DFT results

DFT-r2SCAN run on GdCuO2 in R-3m finished: average on-site IFC (Gd) = 200 N/m, average on-site IFC (Cu) = 184 N/m, average on-site IFC (O) = 190 N/m
DFT-HSE06 run on K3TaSe2Po2 in Fmm2 finished: calculated max. energy gap near E_F = 1.995 eV, calculated E_LUMO − E_HOMO = 1.995 eV
r2SCAN+rVV10 run on CaF2-type NiSi2(111)/orthorhombic CrB(111) interface finished: ideal work of separation (W_sep) = 3.01 J m-2, shortest distance across the interface = 2.01 Å, Φ(NiSi2) − Φ(CrB) = -0.493 eV
DFT-r2SCAN run on TlNbO(P2O7) in P21/c finished: formation energy relative to the convex hull = 5 meV/atom, atomisation energy per atom = 5.57 eV per atom, density = 4.42 g/cm^3, SOC-corrected formation energy = -2.382 eV per atom
DFT-r2SCAN run on Er2YbS4 in Pnma finished: Yb site magnetic moment without the 4f moments on Er = 0.07 Bohr magnetons
DFT-HSE06 run on InAlS3 in P61 finished: valence band complexity factor N_v*K* from HSE06 = 4.3, smallest principal hole effective mass (HSE06) = 1.29 m_0, maximum effective mass of holes over all directions with the HSE06 hybrid functional = 5.76 m_0, minimum vertical separation between the two highest valence bands near the VBM (HSE06) = 0.01 eV, assured valence-band Fermi surface complexity factor N_v*K* from HSE06 = 4.3, assured hole DOS mass m_dh calculated with the HSE06 hybrid functional = 7.04 m_0
r2SCAN with HSE06 band edges run on AlN in F-43m, Mg on Al's site (remark: further charges may be stable) finished: trap level E_t − E_v (1−/0) = 1.30 eV, trap depth E_c − E_t (1−/0) = 3.25 eV; vs lab value: AlN (P63mc): defect level above the valence band = 0.63 eV (for Mg, acceptor, activation energy), defect level above the valence band = 510 meV (for Mg, acceptor, approximate value, optical and electrical measurements)
DFT-PBEsol run on CdBH5 in C2/c finished: ΔE_f = 0.1 eV per atom
r2SCAN+rVV10 run on Zr3Te4S2 in P3m1 finished: L* = 69, CIELAB a* = 6, colour coordinate b* = 19, CIE 1976 a,b chroma = 20
DFT-r2SCAN run on W3Cr in Fm-3m finished: electronic density of states at the Fermi level N(E_F) = 0.33 per eV per atom
r2SCAN+rVV10 run on tetragonal NbP(101)/anosovite-type Ta3N5(001) interface finished: shortest distance across the interface = 1.68 Å, interface dipole (ID) = 1.25 eV
DFT-r2SCAN run on ErPdBi in F-43m finished: ΔE_f = -1.1 eV per atom